CaPdGe2 (space group Immm, orthorhombic)
functional: DFT-r2SCAN
electrons per atom (filled shells, Pd 4d): 9.3
band centre from the Fermi level (filled shells, Pd 4d): -3.81 eV
electrons per atom (filled shells, Ge 4s): 1.5
band centre from the Fermi level (filled shells, Ge 4s): -8.53 eV
electrons per atom (filled shells, Ge 4p): 3.0
band centre from the Fermi level (filled shells, Ge 4p): -2.94 eV

K2Cd2Te2Se (space group C2/m, monoclinic)
functional: r2SCAN+rVV10
electrons per atom (filled shells, K 3p): 6.0
band centre from the valence band top (filled shells, K 3p): -13.52 eV
electrons per atom (filled shells, Cd 4d): 10
band centre from the valence band top (filled shells, Cd 4d): -8.17 eV
electrons per atom (filled shells, Te 5s): 1.9
band centre from the valence band top (filled shells, Te 5s): -10.33 eV

Sc2NbAlB8 (space group P6/mmm, hexagonal)
functional: DFT-r2SCAN
electrons per atom (filled shells, B 2p): 2.6
band centre from the Fermi level (filled shells, B 2p): -4.85 eV

SrAuGa6 (space group P4/mmm, tetragonal)
functional: DFT-r2SCAN
electrons per atom (filled shells, Au 5d): 9.5
band centre from the Fermi level (filled shells, Au 5d): -5.74 eV
electrons per atom (filled shells, Ga 4s): 1.1
band centre from the Fermi level (filled shells, Ga 4s): -6.57 eV
electrons per atom (filled shells, Ga 4p): 2.2
band centre from the Fermi level (filled shells, Ga 4p): -3.54 eV

Ti6MnSb2 (space group P-62m, hexagonal)
functional: DFT-r2SCAN
electrons per atom (filled shells, Ti 3d): 3.0
band centre from the Fermi level (filled shells, Ti 3d): -1.50 eV
electrons per atom (filled shells, Mn 3d): 5.8
band centre from the Fermi level (filled shells, Mn 3d): -2.35 eV
electrons per atom (filled shells, Sb 5s): 1.5
band centre from the Fermi level (filled shells, Sb 5s): -10.48 eV

Nb
functional: DFT-r2SCAN
electrons per atom (filled shells, Nb 4d): 4.2
band centre from the Fermi level (filled shells, Nb 4d): -1.64 eV

NbFeRhZn (space group F-43m)
functional: DFT-r2SCAN
electrons per atom (filled shells, Zn 3d): 9.9
band centre from the Fermi level (filled shells, Zn 3d): -7.12 eV

Ta2Rh2Au (space group P4/mbm, tetragonal)
functional: DFT-r2SCAN
electrons per atom (filled shells, Ta 5d): 3.9
band centre from the Fermi level (filled shells, Ta 5d): -3.04 eV
electrons per atom (filled shells, Rh 4d): 8.2
band centre from the Fermi level (filled shells, Rh 4d): -3.59 eV
electrons per atom (filled shells, Au 5d): 9.6
band centre from the Fermi level (filled shells, Au 5d): -4.79 eV

YRh2Sn (space group Fm-3m, cubic)
functional: DFT-r2SCAN
electrons per atom (filled shells, Sn 5p): 2.7
band centre from the Fermi level (filled shells, Sn 5p): -3.77 eV

La4CuTe3 (space group P2/c, monoclinic)
functional: r2SCAN+rVV10
electrons per atom (filled shells, La 5d): 2.2
band centre from the Fermi level (filled shells, La 5d): -2.32 eV
electrons per atom (filled shells, La 4f): 0.2
band centre from the Fermi level (filled shells, La 4f): -2.17 eV
electrons per atom (filled shells, Cu 3d): 9.7
band centre from the Fermi level (filled shells, Cu 3d): -3.10 eV

BaAu11Ge (space group C2/m, monoclinic)
functional: DFT-r2SCAN
electrons per atom (filled shells, Ge 4p): 3.1
band centre from the Fermi level (filled shells, Ge 4p): -4.22 eV

Rb2CuRhF6 (space group Fm-3m, cubic)
functional: DFT-r2SCAN
electrons per atom (filled shells, Rb 4p): 6.0
band centre from the valence band top (filled shells, Rb 4p): -10.30 eV
electrons per atom (filled shells, Cu 3d): 9.6
band centre from the valence band top (filled shells, Cu 3d): -0.64 eV
electrons per atom (filled shells, Rh 4d): 7.3
band centre from the valence band top (filled shells, Rh 4d): -2.41 eV